Calculated properties

Formula & Symmetry & Case & Method & Remark & Result \\
\hline
lead bromoiodide (PbIBr) & Pnma & Bi$_\text{Pb}$ defect & r2SCAN+rVV10 with HSE06 band edges & further charges may be stable & emission FWHM at 300 K for hole capture in charge state -1 0.52 eV \\
Sb(01-15) (R-3m) deposited on SrCaSi(001) (Pnma), coincidence cell 2 & - & - & r2SCAN+rVV10 & - & d$_{min}$ (film–substrate) 2.57 Å; interface dipole Δ 1.83 eV \\
La$_7$In$_3$ & Immm & - & DFT (r2SCAN) & - & partial DOS of La 5d states at E$_F$ per eV and La atom 1.04; partial DOS of La 4f states at E$_F$ per eV and La atom 0.12; partial DOS of In 5s states at E$_F$ per eV and In atom 0.018; partial DOS of In 5p states at E$_F$ per eV and In atom 0.33 \\
monoclinic hafnium dioxide & - & (Va$_\text{O}$ + N$_\text{O}$) complex & PBE0 & N_O–v_O(+6) may not be converged & E$_b$ (energy cost of separating the pair) for N$_\text{O}$[4+] + Va$_\text{O}$[2+] → (N$_\text{O}$–Va$_\text{O}$)[6+] -0.93 eV \\
RuPdAs6 & C2/m & - & hybrid DFT (HSE06) & - & computed band-gap energy 0.0 eV \\
CoNi$_2$Pt$_4$Cu & P4mm & - & DFT (r2SCAN) & - & computed band gap including spin-orbit coupling 0.00 eV \\
ZrVO$_4$ & P2/c & - & r2SCAN+U & - & T$_N$ 6.2 K; mean-field critical temperature 8.4 K; T$_{CW}$ -0.70 K; magnon bandwidth 6.0 meV; spin-wave velocity v$_{sw}$ (maximum) 1.9 km/s; spin-wave velocity along the slowest direction 0.57 km/s \\
beta-Ga2O3 & C2/m & S on O's site next to interstitial Ga & PBE0 & S_O–Ga_i(+3) may not be converged & (3+/+) thermodynamic transition level above the valence band edge 4.02 eV \\
Tl5V3Cl12 & P-62m & - & r2SCAN+U+rVV10 & - & J$_s$ 0.18 T; spin polarization ratio at the Fermi level 100 % \\
Cr$_3$C (010) & Pnma & Cr termination above CrC & DFT (r2SCAN) & - & change in distance of the outermost Cr atoms from the slab midplane on relaxation 0.08 Å \\
LiTlCeBr$_6$ & P-31c & - & r2SCAN+rVV10 shifted to the HSE06 gap & - & computed blueshift of the absorption onset from the bandgap 0.23 eV; photon energy at which the direct absorption coefficient reaches 10 μm⁻¹ 2.16 eV; absorption coefficient at 589 nm from direct transitions 4.6 per μm; maximum theoretical PV efficiency for a 0.5-micrometer-thick absorber (direct absorption only) 21.7 % \\
GaN(10-10) with an YB$_{12}$ overlayer & - & - & r2SCAN with HSE06 band edges & this method failed its lab check & Φ$_{Bn}$ 0.51 eV; Φ$_{Bp}$ 2.64 eV \\
TbAl$_2$Ge$_2$ & P-3m1 & - & DFT (r2SCAN) & - & compression modulus 79 GPa \\
Rb2SrThS4 & P2/m & Sr on Th's site, in the growth that favours it most & r2SCAN+rVV10 with HSE06 band edges & further charges may be stable & defect formation energy at mid-gap 0.31 eV \\
gallium(III) phosphide (GaP) & P4$_2$/mnm & calculated at 300 K & DFT (r2SCAN) & - & upper cut-off frequency enclosing 50% of the integrated spectral thermal conductivity κ(ω) for 100 nm grains 92 cm⁻¹; upper cut-off frequency enclosing 90% of the integrated spectral thermal conductivity κ(ω) for 100 nm grains 161 cm⁻¹ \\
MgCu$_6$Si$_2$ & P4/mmm & - & DFT (r2SCAN) & - & ε$_2$^inter(0.5 eV) 27; ε$_2$^inter(0.75 eV) 20; ε$_2$^inter(1 eV) 41; ε$_2$^inter(1.25 eV) 37; ε$_2$^inter(1.5 eV) 22; ε$_2$^inter(2 eV) 12 \\